{"compound": "AlCoMnTa", "space_group": "F-43m", "method": "r²SCAN", "cohesive energy with spin-orbit coupling [eV/atom]": 5.06}
{"compound": "Al4W", "space_group": "Cm", "method": "GGA-PBE", "net magnetic moment [μB/atom]": 0.00}